Calculated properties

Ho2S3 (space group Pnma) (light: sun, lifetime: 1, gap: HSE06, bands: semilocal, shift: 0.33) was studied in AMSET (on r2SCAN's bands) (remark: with an input set by hand), where its electron drift mobility in the PV cell equals 69.1 cm² V⁻¹ s⁻¹ and its hole mobility in the cell equals 28.7 cm² V⁻¹ s⁻¹.